First-principles data

crystal & symmetry & theory & result \\
\hline
CaZn$_{2}$As$_{2}$ & P$\bar{3}$m1, no. 164 & r2SCAN & static dielectric constant 18.9 \\
Zr$_{2}$CuGa$_{2}$ & P4/mbm, no. 127 & r2SCAN & formation energy -0.53 eV per atom \\
SrPdPtSn$_{2}$ & I$\bar{4}$m2, no. 119 & r2SCAN & wavelength (dip in reflectance) 470 nm; reflectance (dip in reflectance) 32 % \\
FeGe$_{2}$O$_{4}$ & Imma, no. 74 & HSE06 & electronic permittivity 5.11; refractive index 2.26; birefringence 0.020; reflectance below the gap 0.150; electronic polarisability 11.4 Å³ per formula unit \\